DFT results

Compound	Symmetry	Method	Remark	Result
Co5NiIn6	Cmmm, #65	PBEsol	another spin order may be lower	net moment 2.33 μB/formula unit
Sc2TiAlO	P4/mmm	r²SCAN	-	net magnetic moment 0.00 μB per formula unit
BiP	Cmc21	r²SCAN	-	net moment m per formula unit 0.00 Bohr magnetons
vanadium tetrafluoride	Pmna, #53	r2SCAN+U+rVV10	-	net moment m per formula unit 0.00 Bohr magnetons
Mn2VO6	P42/mnm, #136	r2SCAN+U	-	total spin moment 7.00 μB/formula unit
Rb2MgTiO4	Cc	r²SCAN	-	total spin moment 0.00 μB per formula unit
Hf2Au	I4/mmm, #139	r2SCAN+rVV10	-	magnetic moment per formula unit 0.00 μB
Sr2Zr7O16	R-3	r²SCAN	-	total spin moment 0.00 μB/formula unit
chalcopyrite magnesium silicon phosphide	-	r²SCAN	-	net magnetic moment 0.00 μB/formula unit
SrMg2P2	P-3m1	HSE06	-	total spin moment per formula unit 0.00 μB
Y2C electride	R-3m	RPBE	-	total spin moment 0.41 μB per formula unit
Te2S	C2, #5	r2SCAN+rVV10	-	total spin moment per formula unit 0.00 μB